Computed values

PBEsol+DMFT gives tetragonal Fe₆NiGe in #123 a maximum long-time d-shell magnetic moment in the paramagnetic phase of 2.087 Bohr magnetons and a max. d-shell μ_inst of 2.455 Bohr magnetons. PBEsol+DMFT gives orthorhombic LaCoSi₂ in #63 a maximum long-time d-shell magnetic moment in the paramagnetic phase of 0.321 Bohr magnetons, a max. d-shell μ_inst of 1.405 Bohr magnetons and a quasi-particle mass in units of the bare band mass of 1.501. PBEsol+DMFT gives trigonal Mn₂Fe₃Ga₄ in #164 (at 12 GPa) a maximum long-time d-shell magnetic moment in the paramagnetic phase of 2.372 Bohr magnetons and a max. d-shell μ_inst of 2.845 Bohr magnetons. PBEsol+DMFT gives Cu4NiSi2S7 in C2 (at 6 GPa) a maximum long-time d-shell magnetic moment in the paramagnetic phase of 0.695 Bohr magnetons, a max. d-shell μ_inst of 1.064 Bohr magnetons and a quasi-particle mass in units of the bare band mass of 1.564. PBEsol+DMFT predicts that B1 niobium monocarbide (+2% biaxial strain in the (110) plane) has a maximum long-time d-shell magnetic moment in the paramagnetic phase of 0.072 Bohr magnetons, a max. d-shell μ_inst of 1.656 Bohr magnetons and a quasi-particle mass in units of the bare band mass of 1.061. PBEsol+DMFT predicts that AgFe2SbTe4 in Aem2 (-1.2% biaxial strain in the (001) plane) has a maximum long-time d-shell magnetic moment in the paramagnetic phase of 2.571 Bohr magnetons and a max. d-shell μ_inst of 2.736 Bohr magnetons. PBEsol+DMFT predicts that TaCoSe5 in Cmcm (+0.75% uniaxial strain along [100]) has a maximum long-time d-shell magnetic moment in the paramagnetic phase of 0.256 Bohr magnetons, a max. d-shell μ_inst of 1.379 Bohr magnetons and a quasi-particle mass in units of the bare band mass of 1.174. PBEsol+DMFT gives tetragonal Hf₂MnFeIr₂Al₂ in #115 a maximum long-time d-shell magnetic moment in the paramagnetic phase of 1.296 Bohr magnetons, a max. d-shell μ_inst of 2.162 Bohr magnetons and a quasi-particle mass in units of the bare band mass of 1.931.